Simulation summary

Calculations on hexagonal Ca5P3O12Cl (P63/m) with HSE yield a high-frequency dielectric constant ε_∞ of 2.79, a refr. index of 1.67, an optical anisotropy Δn of 0.006, a reflectance in the transparent region below the gap of 0.063 and an electronic polarizability α_e of 24.3 Å³ per formula unit. Experiment gives Ca5P3O12Cl (P63/m) a refractive index of 1.667 (chlorapatite, hexagonal, at 589 nm, in the basal plane). Experiment gives Ca5P3O12Cl (chlorapatite) a size of the birefringence of 0.0009 (at 589 nm, synthetic).
With r2SCAN+SOC, we obtain for hole-type charge carriers in orthorhombic AgYSrSe3 (Cmcm) a maximum S²σ/τ at room temperature of 5.4 ×10¹⁰ W/(m K² s), a maximum S²σ/τ at 600 K of 16 ×10¹⁰ W/(m K² s) and a maximum S²σ/τ at 900 K of 27 ×10¹⁰ W/(m K² s).
Calculations on electron transport in monoclinic SnCdSbAs (Cc) with HSE06+SOC yield a thermoelectric power (TEP) at 600 K with doping of 1e+18 per cubic centimetre of -116 uV/K and a thermoelectric power (TEP) at 600 K with doping of 1e+19 per cubic centimetre of -66 uV/K.
Calculations on the random-alloy phase of Zr0.65Hf0.35Se3 (P21/m) with HSE yield a theoretical SOC-corrected band gap of 0.98 eV, a theoretical direct band gap of 1.35 eV and a theoretical bandgap bowing coefficient b of -0.05 eV.
Calculations on I on Te's site in AgAlTe2 (I-42d) (in the growth that favours it most) with r2SCAN+rVV10 with HSE06 band edges yield a defect formation enthalpy with the Fermi energy at midgap of 1.33 eV.
With HSE, we obtain for a chlorine-on-oxygen substitution (Cl_{O}) in monoclinic C12H6Li2O4 (dilithium naphthalenedicarboxylate) (P21/c) (site 4e at 0.08 0.04 0.69) (remark: further charges may be stable) a charge-state transition level (1+/0) referenced to the VBM of 1.92 eV and a charge-state transition level (1+/0) under the CBM of 1.35 eV.
Calculations on W on Nb's site in amorphous Nb2O5 (mean over sites, Fermi level at the valence band's top, against bcc W and bcc Nb) with r²SCAN (remark: the same calculation in HSE06 failed its lab check; a learned potential made the glass) yield a defect formation energy (q = +1) of -0.37 eV, a defect formation energy (q = 0) of 2.68 eV and a defect formation energy (q = -1) of 5.76 eV.
With r²SCAN, we obtain for tetragonal Ir2MnTa (P4/mmm) a G-modulus of 119 GPa, a Young's modulus of elasticity of 308 GPa, a lateral contraction ratio ν of 0.29, a ρ of 17.4 g/cc, a bulk modulus B of 243 GPa and a universal anisotropic index of 0.44.
Calculations on monoclinic CrY2Tl3Se6 (C2/m) with r2SCAN+rVV10 yield a heat of formation of -1.27 eV per atom.
With r2SCAN+U shifted to the HSE06 gap, we obtain for rhombohedral FeSO3 (iron(II) sulfite) (R-3) a direct optical absorption onset E_onset at 1 μm⁻¹ of 4.11 eV, a theoretical excess of the optical onset over the energy gap of 0.05 eV, a direct optical absorption onset E_onset at 10 μm⁻¹ of 5.62 eV, a direct absorption coefficient at 589 nm of 0.00 per μm and an ideal solar cell efficiency η (thickness L = 0.5 μm, direct absorption) of 0.0 %.
Calculations on rhombohedral HoRbSe2 (10-11) (R-3m) (top layer a half-occupied layer of Rb, then Se, from the bulk band edges) with r2SCAN+rVV10 (remark: 4f levels left out) yield a surface ionization potential (IP) of 4.39 eV.
With r²SCAN, we obtain for YScO3 (P63cm) (at 600 K) a size of cubic forces relative to harmonic forces in per cent for classical thermal motion of 21, a 4ph percentage of the scattering rate of heat-carrying modes of 7 and a percentage of lattice thermal conductivity from wave-like tunnelling of 16.
Calculations on orthorhombic BiPd3Ca (Imma) with r²SCAN yield a mean Bader atomic volume of calcium of 13.9 Å3, a mean Bader atomic volume of palladium of 20.8 Å3 and a mean Bader atomic volume of bismuth of 26.3 Å3.
Calculations on triclinic MgMn2P2O8 (P-1) (at 600 K) with r2SCAN+U yield a median free path ℓ of the phonons that carry heat of 10 nm, a median group speed of heat-conducting phonon modes of 3.3 km/s and a τ_median of heat-conducting phonons of 2.8 ps.
With r²SCAN, we obtain for orthorhombic In2ZnPt2RhY3 (Amm2) a G-modulus of 34.0 GPa, a Young's modulus of elasticity of 92.2 GPa, a lateral contraction ratio ν of 0.36, a ρ of 9.36 g/cc, a bulk modulus B of 108 GPa and a universal anisotropic index of 0.75.
With r²SCAN, we obtain for Ag2HfO3 (C2/m) a heat of formation of -1.93 eV per atom.